Computed values

| compound | symmetry | theory | remark | result |
|---|---|---|---|---|
| BiOSe | I4/mmm, No. 139 | r2SCAN with spin–orbit coupling | The undoped crystal's own electrons and holes change the coefficient by 10 μV/K or more up to 10¹⁹ per cm³ at 600 K and up to 10²⁰ at 900 K, and the second set's often at heavier doping and lower temperature too. Those values, of which some even have their sign reversed, hang on the gap, and on giving electrons and holes the same relaxation time. r2SCAN usually makes a gap too narrow. HSE06 gives these bands a gap of 0.86 eV | σ/τ at zero doping and T = 300 K 0.00042 ×10¹⁸ per Ω m s; σ/τ at zero doping and T = 600 K 0.17 ×10¹⁸ per Ω m s; σ/τ at zero doping and T = 900 K 1.5 ×10¹⁸ per Ω m s |
| stannite copper cadmium tin selenide | I-42m, No. 121 | r2SCAN with spin–orbit coupling | The undoped crystal's own electrons and holes change the coefficient by 10 μV/K or more up to 10¹⁹ per cm³ at 300 K, up to 10²⁰ at 600 K and up to 10²⁰ at 900 K, and the second set's often at heavier doping and lower temperature too. Those values, of which some even have their sign reversed, hang on the gap, and on giving electrons and holes the same relaxation time. r2SCAN can close a real gap | σ/τ at zero doping and T = 300 K 0.60 ×10¹⁸ per Ω m s; σ/τ at zero doping and T = 600 K 1.7 ×10¹⁸ per Ω m s; σ/τ at zero doping and T = 900 K 3.3 ×10¹⁸ per Ω m s |
| Bi4GeSe7 | P-3m1, No. 164 | HSE06 with spin–orbit coupling | - | σ/τ at zero doping and T = 300 K 0.0065 ×10¹⁸ per Ω m s; σ/τ at zero doping and T = 600 K 0.19 ×10¹⁸ per Ω m s; σ/τ at zero doping and T = 900 K 0.84 ×10¹⁸ per Ω m s |
| Cd2SeS | I-42d | HSE06 with spin–orbit coupling | - | σa/τ (undoped, 900 K) 0.00011 ×10¹⁸ per Ω m s; ratio of c-axis electrical conductivity to relaxation time at 900 K without doping 0.00011 ×10¹⁸ per Ω m s |
| SnBi4Te7 | P-3m1, No. 164 | r2SCAN with spin–orbit coupling | The undoped crystal's own electrons and holes change the coefficient by 10 μV/K or more up to 10¹⁹ per cm³ at 300 K, up to 10²⁰ at 600 K and up to 10²⁰ at 900 K, and the second set's often at heavier doping and lower temperature too. Those values, of which some even have their sign reversed, hang on the gap, and on giving electrons and holes the same relaxation time. r2SCAN usually makes a gap too narrow. HSE06 gives these bands a gap of 0.06 eV | σ/τ at zero doping and T = 300 K 1.3 ×10¹⁸ per Ω m s; σ/τ at zero doping and T = 600 K 3.9 ×10¹⁸ per Ω m s; σ/τ at zero doping and T = 900 K 6.8 ×10¹⁸ per Ω m s |
| HgCu2SiTe3S | Cm, No. 8 | r2SCAN with spin–orbit coupling | The undoped crystal's own electrons and holes change the coefficient by 10 μV/K or more up to 10¹⁸ per cm³ at 300 K, up to 10¹⁹ at 600 K and up to 10²⁰ at 900 K, and the second set's often at heavier doping and lower temperature too. Those values, of which some even have their sign reversed, hang on the gap, and on giving electrons and holes the same relaxation time. r2SCAN usually makes a gap too narrow. HSE06 gives these bands a gap of 0.70 eV | σ/τ (no doping, third principal direction, T = 300 K) 0.017 ×10¹⁸ per Ω m s; σ/τ (no doping, third principal direction, T = 600 K) 0.28 ×10¹⁸ per Ω m s; σ/τ (no doping, third principal direction, T = 900 K) 0.97 ×10¹⁸ per Ω m s |
| USb2O6 | C2/m, No. 12 | r2SCAN with spin–orbit coupling | The undoped crystal's own electrons and holes change the coefficient by 10 μV/K or more up to 10¹⁸ per cm³ at 900 K, and the second set's often at heavier doping and lower temperature too. Those values hang on the gap, and on giving electrons and holes the same relaxation time. r2SCAN usually makes a gap too narrow. HSE06 gives these bands a gap of 2.43 eV | σ/τ at zero doping and T = 900 K 0.010 ×10¹⁸ per Ω m s |
| Au2SeS | Cm, No. 8 | r2SCAN with spin–orbit coupling | The undoped crystal's own electrons and holes change the coefficient by 10 μV/K or more up to 10¹⁸ per cm³ at 300 K, up to 10¹⁹ at 600 K and up to 10²⁰ at 900 K, and the second set's often at heavier doping and lower temperature too. Those values, of which some even have their sign reversed, hang on the gap, and on giving electrons and holes the same relaxation time. r2SCAN usually makes a gap too narrow. HSE06 gives these bands a gap of 0.55 eV | σ/τ at zero doping and T = 300 K 0.034 ×10¹⁸ per Ω m s; σ/τ at zero doping and T = 600 K 0.95 ×10¹⁸ per Ω m s; σ/τ at zero doping and T = 900 K 3.6 ×10¹⁸ per Ω m s |
| PbAgEr | P-62m, No. 189 | r2SCAN with spin–orbit coupling | The undoped crystal's own electrons and holes change the coefficient by 10 μV/K or more up to 10²⁰ per cm³ at 300 K, up to 10²¹ at 600 K and up to 10²¹ at 900 K, and the second set's often at heavier doping and lower temperature too. Those values, of which some even have their sign reversed, hang on the overlap, and on giving electrons and holes the same relaxation time. r2SCAN can close a real gap. In the DFT code and without spin-orbit coupling, HSE06 gives these bands no gap | σ/τ at zero doping and T = 300 K 38 ×10¹⁸ per Ω m s; σ/τ at zero doping and T = 600 K 40 ×10¹⁸ per Ω m s; σ/τ at zero doping and T = 900 K 43 ×10¹⁸ per Ω m s |
| HgAg2GeTe2Se2 | C2, No. 5 | HSE06 with spin–orbit coupling | - | σ/τ at zero doping and T = 300 K 0.00011 ×10¹⁸ per Ω m s; σ/τ at zero doping and T = 600 K 0.029 ×10¹⁸ per Ω m s; σ/τ at zero doping and T = 900 K 0.25 ×10¹⁸ per Ω m s |
| rhombohedral CaC6 | - | HSE06 with spin–orbit coupling | - | σ/τ at zero doping and T = 300 K 830 ×10¹⁸ per Ω m s; σ/τ at zero doping and T = 600 K 830 ×10¹⁸ per Ω m s; σ/τ at zero doping and T = 900 K 820 ×10¹⁸ per Ω m s |
| BaCaSi | P4/nmm | r2SCAN with spin–orbit coupling | The undoped crystal's own electrons and holes change the coefficient by 10 μV/K or more up to 10¹⁸ per cm³ at 300 K, up to 10²⁰ at 600 K and up to 10²⁰ at 900 K, and the second set's often at heavier doping and lower temperature too. Those values, of which some even have their sign reversed, hang on the gap, and on giving electrons and holes the same relaxation time. r2SCAN usually makes a gap too narrow. HSE06 gives these bands a gap of 0.44 eV | σ/τ at zero doping and T = 300 K 0.040 ×10¹⁸ per Ω m s; σ/τ at zero doping and T = 600 K 0.69 ×10¹⁸ per Ω m s; σ/τ at zero doping and T = 900 K 2.2 ×10¹⁸ per Ω m s |
| SnAu4P10 | R3m, No. 160 | r2SCAN with spin–orbit coupling | The undoped crystal's own electrons and holes change the coefficient by 10 μV/K or more up to 10²⁰ per cm³ at 300 K, up to 10²⁰ at 600 K and up to 10²¹ at 900 K, and the second set's often at heavier doping and lower temperature too. Those values, of which some even have their sign reversed, hang on the overlap, and on giving electrons and holes the same relaxation time. r2SCAN can close a real gap. HSE06 gives these bands no gap | σ/τ at zero doping and T = 300 K 18 ×10¹⁸ per Ω m s; σ/τ at zero doping and T = 600 K 19 ×10¹⁸ per Ω m s; σ/τ at zero doping and T = 900 K 20 ×10¹⁸ per Ω m s |
| RhLaC2 | P41, No. 76 | HSE06 with spin–orbit coupling | - | σ/τ at zero doping and T = 300 K 0.11 ×10¹⁸ per Ω m s; σ/τ at zero doping and T = 600 K 1.7 ×10¹⁸ per Ω m s; σ/τ at zero doping and T = 900 K 5.1 ×10¹⁸ per Ω m s |
| Zr2TeS3 | C2/m | r2SCAN with spin–orbit coupling | The undoped crystal's own electrons and holes change the coefficient by 10 μV/K or more up to 10¹⁹ per cm³ at 300 K, up to 10²⁰ at 600 K and up to 10²⁰ at 900 K, and the second set's often at heavier doping and lower temperature too. Those values hang on the gap, and on giving electrons and holes the same relaxation time. r2SCAN usually makes a gap too narrow. HSE06 gives these bands a gap of 0.39 eV | σ/τ (no doping, third principal direction, T = 300 K) 0.061 ×10¹⁸ per Ω m s; σ/τ (no doping, third principal direction, T = 600 K) 0.27 ×10¹⁸ per Ω m s; σ/τ (no doping, third principal direction, T = 900 K) 0.47 ×10¹⁸ per Ω m s |
| GeSiSe3 | C2/m | r2SCAN with spin–orbit coupling | The undoped crystal's own electrons and holes change the coefficient by 10 μV/K or more up to 10¹⁸ per cm³ at 900 K, and the second set's often at heavier doping and lower temperature too. Those values hang on the gap, and on giving electrons and holes the same relaxation time. r2SCAN usually makes a gap too narrow. HSE06 gives these bands a gap of 1.55 eV | σ/τ at zero doping and T = 600 K 0.00022 ×10¹⁸ per Ω m s; σ/τ at zero doping and T = 900 K 0.012 ×10¹⁸ per Ω m s |
| niobium(IV) oxide | I41/a, No. 88 | r2SCAN with spin–orbit coupling | The undoped crystal's own electrons and holes change the coefficient by 10 μV/K or more up to 10¹⁹ per cm³ at 600 K and up to 10²⁰ at 900 K, and the second set's often at heavier doping and lower temperature too. Those values, of which some even have their sign reversed, hang on the gap, and on giving electrons and holes the same relaxation time. r2SCAN usually makes a gap too narrow. HSE06 gives these bands a gap of 1.27 eV | σ/τ at zero doping and T = 300 K 0.00036 ×10¹⁸ per Ω m s; σ/τ at zero doping and T = 600 K 0.13 ×10¹⁸ per Ω m s; σ/τ at zero doping and T = 900 K 1.1 ×10¹⁸ per Ω m s |
| Ba3Zn2As4 | C2/m | HSE06 with spin–orbit coupling | - | σ/τ (no doping, third principal direction, T = 300 K) 0.45 ×10¹⁸ per Ω m s; σ/τ (no doping, third principal direction, T = 600 K) 0.46 ×10¹⁸ per Ω m s; σ/τ (no doping, third principal direction, T = 900 K) 0.51 ×10¹⁸ per Ω m s |
| CuYBaTe2S | Cmcm, No. 63 | HSE06 with spin–orbit coupling | - | σ/τ at zero doping and T = 600 K 0.00011 ×10¹⁸ per Ω m s; σ/τ at zero doping and T = 900 K 0.0064 ×10¹⁸ per Ω m s |
| Sn2Al2Sr3 | Immm, No. 71 | r2SCAN with spin–orbit coupling | The undoped crystal's own electrons and holes change the coefficient by 10 μV/K or more up to 10²¹ per cm³ at 300 K, up to 10²¹ at 600 K and up to 10²¹ at 900 K, and the second set's often at heavier doping and lower temperature too. Those values, of which some even have their sign reversed, hang on the overlap, and on giving electrons and holes the same relaxation time. r2SCAN can close a real gap. HSE06 gives these bands no gap | σa/τ (undoped, 300 K) 160 ×10¹⁸ per Ω m s; σa/τ (undoped, 600 K) 160 ×10¹⁸ per Ω m s; σa/τ (undoped, 900 K) 160 ×10¹⁸ per Ω m s; intrinsic electrical conductivity in the b direction divided by the relaxation time at 300 K 150 ×10¹⁸ per Ω m s; intrinsic electrical conductivity in the b direction divided by the relaxation time at 600 K 140 ×10¹⁸ per Ω m s; intrinsic electrical conductivity in the b direction divided by the relaxation time at 900 K 140 ×10¹⁸ per Ω m s |
| Bi4Sc2Sr3 | C2/m, No. 12 | r2SCAN with spin–orbit coupling | The undoped crystal's own electrons and holes change the coefficient by 10 μV/K or more up to 10¹⁸ per cm³ at 300 K, up to 10²⁰ at 600 K and up to 10²⁰ at 900 K, and the second set's often at heavier doping and lower temperature too. Those values hang on the gap, and on giving electrons and holes the same relaxation time. r2SCAN usually makes a gap too narrow | σ/τ at zero doping and T = 300 K 0.033 ×10¹⁸ per Ω m s; σ/τ at zero doping and T = 600 K 0.78 ×10¹⁸ per Ω m s; σ/τ at zero doping and T = 900 K 2.4 ×10¹⁸ per Ω m s |
| TaCu2RbTe4 | Ama2, No. 40 | HSE06 with spin–orbit coupling | - | σa/τ (undoped, 900 K) 0.00034 ×10¹⁸ per Ω m s; intrinsic electrical conductivity in the b direction divided by the relaxation time at 900 K 0.00012 ×10¹⁸ per Ω m s; ratio of c-axis electrical conductivity to relaxation time at 900 K without doping 0.00026 ×10¹⁸ per Ω m s |
| Cu3AsSe2S2 | C2 | r2SCAN with spin–orbit coupling | The undoped crystal's own electrons and holes change the coefficient by 10 μV/K or more up to 10²¹ per cm³ at 300 K, up to 10²¹ at 600 K and up to 10²¹ at 900 K, and the second set's often at heavier doping and lower temperature too. Those values hang on the overlap, and on giving electrons and holes the same relaxation time. r2SCAN can close a real gap. HSE06 gives these bands a gap of 0.21 eV | σ/τ at zero doping and T = 300 K 28 ×10¹⁸ per Ω m s; σ/τ at zero doping and T = 600 K 33 ×10¹⁸ per Ω m s; σ/τ at zero doping and T = 900 K 39 ×10¹⁸ per Ω m s |
| Ag2VO2(PO4) | C2/m | r2SCAN with spin–orbit coupling | The holes are so heavy that they may hop rather than move in bands, which the calculation assumes | σ/τ in the direction of maximum conductivity at zero doping and T = 900 K 0.00013 ×10¹⁸ per Ω m s; undoped electrical conductivity normalised by relaxation time τ (second principal axis, 900 K) 2.8e-05 ×10¹⁸ per Ω m s; σ/τ (no doping, third principal direction, T = 900 K) 2.3e-05 ×10¹⁸ per Ω m s |